First-principles data

## Zr2Ni2Ga [Cmmm, #65], in the Ti2Ni2Ga lattice
LDA results
density of states within about 0.2 eV of the Fermi level: 0.684 states/eV per atom

## MoCr4Al [F-43m, #216]
r²SCAN results
colour CIELAB (L*): 84
colour CIELAB (a*): -3
colour CIELAB (b*): 0.00
colour CIELAB (C*): 3

## KLuCoO3 [Cmcm, #63]
r²SCAN+U shifted to the HSE06 gap results
refractive index at long wavelengths: 1.83
electronic permittivity: 3.36
refractive index at 589 nm: 1.87
birefringence at long wavelengths: 0.130
birefringence at 589 nm: 0.147
Abbe number: 28

## LiTi2CO2(0001) surface [P-3m1, #164]
r²SCAN results
work function: 1.28 eV

## RbAgF3 [Pm-3m], double counting: following, kelvin: 600
PBEsol+DMFT at 600 K, paramagnetic results
paramagnet's gap by DMFT: 2.3 eV
paramagnet's largest lasting local moment along one axis by DMFT: 0.90 μB
largest instantaneous local moment along one axis by DMFT: 0.95 μB

## In2Ga4O9(100) surface [C2/m, #12]
GGA-PBEsol results
surface energy: 0.49 J/m2

## Ca2ScPt4Si3 [P-4m2]
r²SCAN results
width of hyperbolic range: 0.00 eV
mean interband ε2 from 800 to 2500 nm: 38

## AgCuPtF6 [P4_2nm, #102]
r²SCAN+U results
field gradient Vzz (Ag): 1.40 ×10²¹ V/m²
field gradient's asymmetry (Ag): 0.98
field gradient Vzz (Cu): 0.67 ×10²¹ V/m²
field gradient's asymmetry (Cu): 0.50
quadrupole coupling size (Cu): 3.59 MHz
highest NQR line (Cu): 1.87 MHz

## melt-quenched amorphous O-Hf-Si (16.7 at.% Hf and 16.7 at.% Si, balance O), Co_Si, avg. over sites
HSE06 results
remark: this method missed its lab check; a learned potential made the glass; only 1 of 6 sites gave a value
vertical level above valence band (charge 0 to +1): -0.41 eV
vertical level below conduction band (charge 0 to +1): 6.33 eV

## BaCaMgAsP [Cmc2_1, #36], Li_Ca
HSE06 results
transition level above valence band (0/-1): 0.02 eV
transition level below conduction band (0/-1): 1.29 eV

## YPd4Au [F-43m]
r²SCAN results
bulk modulus: 149 GPa

## CaLaPS [R3m], at 600 K
r²SCAN+rVV10 results
lattice thermal conductivity: 3.3 W/(m K)
isotopically pure lattice thermal conductivity: 3.3 W/(m K)
lattice thermal conductivity in 100 nm grains: 2.5 W/(m K)
lattice thermal diffusivity: 2.1 mm²/s
isochoric heat capacity: 1.58 MJ/(m³ K)
heat capacity weighted anharmonic linewidth percent of frequency: 2.6

## La2GeI2 [R-3m, #166], vanadium replacing La
r²SCAN+rVV10 with HSE06 band edges results
remark: further charges may be stable
zero phonon line (hole capture at charge 0): 0.36 eV
relaxation energy (hole capture at charge 0): 0.21 eV
mean phonon energy (hole capture at charge 0): 17 meV
lower bound on the Huang Rhys factor (hole capture at charge 0): 12.6
classical barrier to nonradiative capture (hole capture at charge 0): 0.02 eV

## La2Ti2O5S2 [I4/mmm, #139]
r²SCAN+SOC results
remark: The undoped crystal's own electrons and holes change the coefficient by 10 μV/K or more up to 10¹⁸ per cm³ at 900 K, and the second set's often at heavier doping and lower temperature too. Those values hang on the gap, and on giving electrons and holes the same relaxation time. r2SCAN usually makes a gap too narrow. HSE06 gives these bands a gap of 1.98 eV
undoped Seebeck coefficient with scattering by density of states (600 K): 150 μV/K
undoped Seebeck coefficient with scattering by density of states (900 K): -83 μV/K

## β-Al0.5In0.5GaO3–β-Al0.75In0.25GaO3 heterointerface, strained to β-Ga2O3 (001)
a dielectric-dependent hybrid+SOC results
remark: this method failed a lab check: barrier for holes
hole barrier from the first layer into the second: 0.198 eV

## W2Al5 [P4/mbm]
r²SCAN results
colour CIELAB (L*): 78
colour CIELAB (a*): 0.00
colour CIELAB (b*): 6
colour CIELAB (C*): 6